Simulation summary

crystal, space group, method, result
zinc-blende GaAs, F4̄3m, PET-OMAD-S+D3(BJ) (machine-learned potential), cell volume V 176.0 Å³; number of atoms in the cell 8
AgInTe₂, R3m, r²SCAN, cell volume V (hexagonal axes) 411.0 Å³; number of formula units Z 3
Nb3AlN2, P63/mmc, SevenNet-l3i5 (machine-learned potential), cell volume V (Z = 2) 158.2 Å³
RbBiSeTe, R3m, r²SCAN, cell volume V (hexagonal axes) 427.4 Å³; number of formula units Z 3
Rh₄Co₅, I4/mmm, GGA-PBEsol, cell volume V 213.9 Å³; number of atoms in the cell 18
SmPt₃Se₄, Pm3̄n, r²SCAN, cell volume V (16 atoms) 343.5 Å³; volume per atom 21.47 Å³
BaCu2Sb2, I4/mmm, r²SCAN, cell volume V 242.4 Å³; number of formula units Z 2
HfAuAl₂, P4/mmm, r²SCAN, cell volume V (Z = 1) 68.16 Å³